DFT results

Compound & Symmetry & Method & Remark & Result \\
\hline
tetragonal Gd2Au2In intermetallic & #127 & r²SCAN & - & volume of the conventional unit cell (Z = 2) 240.1 Å³; volume per atom 24.01 Å³ \\
β-Ga2Se3 & #9 & PBEsol & - & volume of the conventional unit cell 488.8 Å³; number of atoms in the cell 20; volume per atom 24.44 Å³ \\
WMo2 & Fmmm & AM05 & - & cell volume (12 atoms) 185.9 Å³ \\
CsICl6 & R-3m & r2SCAN+D3(BJ)-ATM & - & unit-cell volume (hexagonal axes) 761.2 Å³; number of formula units Z 3 \\
CoNi3O4 & Cmmm & PET-OMat-S (machine-learned potential) & - & unit-cell volume (Z = 2) 152.6 Å³ \\
rhombohedral CuBa2O2Br & #166 & r²SCAN & - & unit cell volume (hexagonal axes, 18 atoms) 470.3 Å³ \\
tetragonal Ta4NbGe3 (tantalum niobium germanide) & #140 & PBEsol & - & volume of the unit cell (32 atoms) 519.0 Å³ \\
rhombohedral Pd4SeS7 & #146 & PBE & - & volume of the conventional unit cell (hexagonal axes) 647.3 Å³; number of formula units Z 3; volume per atom 17.98 Å³ \\
hexagonal ZrNiCdAl intermetallic & #187 & r²SCAN & - & unit cell volume (8 atoms) 137.7 Å³ \\
orthorhombic RbKHgO2 (rubidium potassium mercury oxide) & #63 & MACE-MPA-0 (machine-learned potential) & - & cell volume V (Z = 4) 486.4 Å³ \\
LaRhAl & Pnma & r²SCAN & - & unit cell volume 503.5 Å³; number of atoms in the cell 24 \\
monoclinic Th2Os2Ga intermetallic & #15 & r2SCAN+rVV10 & - & unit-cell volume 431.4 Å³; number of formula units Z 4 \\
monoclinic B2AlInPAs3 & #8 & SevenNet-0 (machine-learned potential) & - & unit-cell volume 301.6 Å³; number of atoms in the cell 16; volume per atom 18.85 Å³ \\
rutile NiF2 & - & RPBE & not the ground state & unit cell volume 72.93 Å³; number of atoms in the cell 6 \\
hexagonal Hf5ZnIn3 intermetallic & #193 & r²SCAN & - & volume of the unit cell 375.5 Å³; number of atoms in the cell 18 \\
orthorhombic Ca2AgAu intermetallic & #38 & PBEsol & - & cell volume 200.3 Å³; number of formula units Z 2; volume per atom 25.04 Å³ \\